Formula & Space group & Method & Remark & Result \\
\hline
Sr2Pd12Cu5 & R-3m & r²SCAN & - & unscreened Drude plasma energy 2.90 eV; lowest bare plasma energy over all polarisations 2.83 eV; lowest plasmon excitation energy 7.51 eV; −ε1/ε2 at 633 nm 0.23; opaque-surface solar absorptance α_sol 40 %; light transmittance τv of a 10 nm layer 30 % \\
RuSb2Y & P4/nmm, #129 & r²SCAN & - & free-carrier plasma frequency 4.62 eV; root mean square (RMS) electron velocity on the Fermi surface 7.62 ×10⁵ m/s; figure of merit ρ0λ 19.5 ×10⁻¹⁶ Ω m²; smallest principal plasma frequency 2.54 eV; largest intraband plasma frequency 5.36 eV; resistivity scaling figure of merit ρλ for the best axis 15.4 ×10⁻¹⁶ Ω m² \\
silver telluride & Pmmn, #59 & r²SCAN & - & Ag 4d PDOS per atom integrated over occupied states 9.9; occupied Ag 4d band center relative to the Fermi level -4.67 eV; Te 5s PDOS per atom integrated over occupied states 1.9; occupied Te 5s band center relative to the Fermi level -11.90 eV; Te 5p PDOS per atom integrated over occupied states 4.8; occupied Te 5p band center relative to the Fermi level -3.34 eV \\
Ba2O3Sr & P-3m1, #164 & r²SCAN & without LO-TO splitting & top zone-centre optical mode 414 cm-1 \\
Ca2Pd3PtSi4 & P-4m2, #115 & r²SCAN & - & B0 117 GPa \\
BeCs2Se2 & Cmmm, #65 & r²SCAN+rVV10 & - & mean atomic volume 35.4 Å³/atom \\
AlFe6Ge & P4/mmm, #123 & r²SCAN & - & D(EF) 0.55 per eV per atom \\
TiSi2 on Ga2AsSb(110) & - & r²SCAN with HSE06 band edges & this method failed a lab check: a barrier's change between two contacts on one III–V crystal; this method failed a lab check: a barrier's change between two nitrides or other such compounds on Si or Ge & Schottky barrier to the conduction band 0.101 eV; Schottky barrier to the valence band 0.311 eV \\